Computed values

Task: estimate the r2SCAN+rVV10 result for HgSe (P42/mnm).
Answer: imaginary part of the interband dielectric function at 3 eV 6.8 and imaginary part of the interband dielectric function at 5 eV 4.4

Task: estimate the DFT-r2SCAN result for Sr2AuSn (P21/m).
Answer: imaginary part of the interband dielectric function at 3 eV 6.5 and imaginary part of the interband dielectric function at 5 eV 5.2

Task: estimate the DFT-r2SCAN result for ScPtIn4 (Cmcm, no. 63).
Answer: imaginary part of the interband dielectric function at 3 eV 17 and imaginary part of the interband dielectric function at 5 eV 5.6

Task: estimate the DFT-r2SCAN result for Rh3Ge2 (P-3m1, no. 164).
Answer: imaginary part of the interband dielectric function at 0.5 eV 15, imaginary part of the interband dielectric function at 0.75 eV 17, imaginary part of the interband dielectric function at 1 eV 17, imaginary part of the interband dielectric function at 1.25 eV 19, imaginary part of the interband dielectric function at 1.5 eV 20 and imaginary part of the interband dielectric function at 2 eV 16

Q: What does DFT-r2SCAN give for MnNiPdGa (F-43m, no. 216)?
A: The imaginary part of the interband dielectric function at 3 eV is 8.7 and the imaginary part of the interband dielectric function at 5 eV is 6.5.

Q: What does DFT-r2SCAN give for TmPd2Si2 (I4/mmm)?
A: The imaginary part of the interband dielectric function at 0.5 eV is 34, the imaginary part of the interband dielectric function at 0.75 eV is 34, the imaginary part of the interband dielectric function at 1 eV is 31, the imaginary part of the interband dielectric function at 1.25 eV is 22, the imaginary part of the interband dielectric function at 1.5 eV is 15 and the imaginary part of the interband dielectric function at 2 eV is 12.

Q: What does DFT-r2SCAN give for Sc3ZrPt4 (I4/mmm)?
A: The imaginary part of the interband dielectric function at 0.5 eV is 29, the imaginary part of the interband dielectric function at 0.75 eV is 12, the imaginary part of the interband dielectric function at 1 eV is 9.5, the imaginary part of the interband dielectric function at 1.25 eV is 13, the imaginary part of the interband dielectric function at 1.5 eV is 11 and the imaginary part of the interband dielectric function at 2 eV is 7.5.

Q: What does DFT-r2SCAN give for HoSnGe (Cmcm)?
A: The imaginary part of the interband dielectric function at 3 eV is 17 and the imaginary part of the interband dielectric function at 5 eV is 9.3.

Task: estimate the DFT-r2SCAN result for Pt2Sn3 (P63/mmc).
Answer: imaginary part of the interband dielectric function at 3 eV 15 and imaginary part of the interband dielectric function at 5 eV 8.4

Q: What does DFT-r2SCAN give for Sr4Pd4Al (P42/n, no. 86)?
A: The imaginary part of the interband dielectric function at 0.5 eV is 70, the imaginary part of the interband dielectric function at 0.75 eV is 39, the imaginary part of the interband dielectric function at 1 eV is 28, the imaginary part of the interband dielectric function at 1.25 eV is 21, the imaginary part of the interband dielectric function at 1.5 eV is 14 and the imaginary part of the interband dielectric function at 2 eV is 10.

Task: estimate the DFT-r2SCAN result for TiNb6Pt (Amm2, no. 38).
Answer: imaginary part of the interband dielectric function at 3 eV 16 and imaginary part of the interband dielectric function at 5 eV 13

Q: What does DFT-r2SCAN give for PdPt2Ag6 (C2/m, no. 12)?
A: The imaginary part of the interband dielectric function at 0.5 eV is 55, the imaginary part of the interband dielectric function at 0.75 eV is 30, the imaginary part of the interband dielectric function at 1 eV is 24, the imaginary part of the interband dielectric function at 1.25 eV is 21, the imaginary part of the interband dielectric function at 1.5 eV is 16 and the imaginary part of the interband dielectric function at 2 eV is 16.

Task: estimate the DFT-r2SCAN result for V2MnRu (Fm-3m, no. 225).
Answer: imaginary part of the interband dielectric function at 0.5 eV 90, imaginary part of the interband dielectric function at 0.75 eV 92, imaginary part of the interband dielectric function at 1 eV 37, imaginary part of the interband dielectric function at 1.25 eV 29, imaginary part of the interband dielectric function at 1.5 eV 32 and imaginary part of the interband dielectric function at 2 eV 28

Q: What does DFT-r2SCAN give for MgPdAg (Cm, no. 8)?
A: The imaginary part of the interband dielectric function at 3 eV is 7.1 and the imaginary part of the interband dielectric function at 5 eV is 3.9.

Q: What does DFT-r2SCAN give for Zr2Pd2Cu2InAl (P-4m2, no. 115)?
A: The imaginary part of the interband dielectric function at 3 eV is 11 and the imaginary part of the interband dielectric function at 5 eV is 14.

Task: estimate the DFT-r2SCAN result for ScCo2Ni4 (I4/mmm, no. 139).
Answer: imaginary part of the interband dielectric function at 0.5 eV 92, imaginary part of the interband dielectric function at 0.75 eV 68, imaginary part of the interband dielectric function at 1 eV 51, imaginary part of the interband dielectric function at 1.25 eV 39, imaginary part of the interband dielectric function at 1.5 eV 31 and imaginary part of the interband dielectric function at 2 eV 25